PtLaSiN [P4/nmm]; PET-OMat-S (machine-learned potential) (remark: without LO-TO splitting); maximum zone-center phonon frequency (no LO-TO splitting) 779 cm-1
Mg2Cd2SeTe3 [Fmm2]; PBEsol (remark: without LO-TO splitting); maximum zone-center phonon frequency (no LO-TO splitting) 271 cm-1
RhHf₂ [Fd-3m]; r2SCAN (remark: has imaginary modes; without LO-TO splitting); maximum zone-center phonon frequency (no LO-TO splitting) 158 cm-1
YScCu4 [C2/m]; r2SCAN (remark: without LO-TO splitting); maximum zone-center phonon frequency (no LO-TO splitting) 260 cm-1
MoNi4 [I4/m], +3% biaxial strain in the (001) plane; SevenNet-0 (machine-learned potential) (remark: without LO-TO splitting); maximum zone-center phonon frequency (no LO-TO splitting) 240 cm-1
TlHCO₂ [Pnna]; r2SCAN (remark: without LO-TO splitting); maximum zone-center phonon frequency (no LO-TO splitting) 2930 cm-1
CdBeSe₂ [P-4m2]; r²SCAN+D4 (remark: without LO-TO splitting); maximum zone-center phonon frequency (no LO-TO splitting) 493 cm-1
AuSr₂P [Fm-3m]; SOGGA11 (remark: without LO-TO splitting); maximum zone-center phonon frequency (no LO-TO splitting) 128 cm-1